With MACE-MPA-0 (machine-learned potential), we obtain for CoPt3Ni2V3 in Imm2 a conventional cell volume (Z = 2) of 248.0 Å³.
With r2SCAN+rVV10, we obtain for Au1 Pd2 Sc3 in P4/mmm a unit-cell volume (6 atoms) of 109.0 Å³.
Calculations on B2 O6 Pt1 Sr1 in R-3 with r2SCAN meta-GGA yield a cell volume (hexagonal axes, 30 atoms) of 345.9 Å³.
Calculations on Ge1 O4 Ti1 in Pmmm with r2SCAN meta-GGA yield a unit cell volume of 118.7 Å³ and a number of atoms in the cell of 12.
With PET-OMat-S (machine-learned potential), we obtain for Ag2 Mg1 Sc1 in P4/mmm a unit cell volume of 78.36 Å³ and a number of formula units Z of 1.
Calculations on rock-salt HfC in Fm-3m with r2SCAN meta-GGA yield a unit cell volume of 99.50 Å³ and a number of formula units Z of 4.
Calculations on AlB2-type TaB2 in P6/mmm with r2SCAN meta-GGA yield a volume of the conventional unit cell of 27.42 Å³, a number of atoms in the cell of 3 and a volume per atom of 9.141 Å³.
Calculations on Bi1 Se3 Sn1 in R-3 with r2SCAN+D3(BJ) yield a unit-cell volume (hexagonal axes) of 881.1 Å³ and a number of atoms in the cell of 30.
With DFT (PBE), we obtain for La1 O1 S1 in Cmce a unit-cell volume of 471.3 Å³ and a number of formula units Z of 8.
With r2SCAN meta-GGA, we obtain for Mn3 Rh1 V4 in P4/mmm a cell volume (8 atoms) of 108.6 Å³.
With r2SCAN meta-GGA, we obtain for Ge2 La2 Mg1 in P4/mbm a cell volume V of 261.5 Å³ and a number of atoms in the cell of 10.
Calculations on C4 Cr2 Hf1 Si1 in P3m1 with HSE12 yield a cell volume (Z = 1) of 90.58 Å³ and a volume per atom of 11.32 Å³.
With DFT (PBEsol), we obtain for MgY6Ru5 in Immm a unit cell volume of 474.0 Å³, a number of formula units Z of 2 and a volume per atom of 19.75 Å³.
With r2SCAN meta-GGA, we obtain for As3 In4 N1 in Pmm2 a volume of the conventional unit cell (8 atoms) of 197.1 Å³.
With SevenNet-l3i5 (machine-learned potential), we obtain for In4 N1 P3 in P-43m a volume of the unit cell (Z = 1) of 184.4 Å³.
With r2SCAN meta-GGA, we obtain for Al4 Er1 La1 in F-43m a cell volume V of 505.7 Å³, a number of formula units Z of 4 and a volume per atom of 21.07 Å³.